DFT results

compound & space group & theory & vibrational entropy at 298 K from a machine-learning potential [J/(mol K)] \\
\hline
Na5Mn2AlF12 & P-1 & a learned potential, harmonic, on a structure that the potential relaxed and DFT didn't & 502 \\
triclinic TiSnF$_{6}$ & P1, no. 1 & a learned potential, harmonic, on a structure that the potential relaxed and DFT didn't & 222.4 \\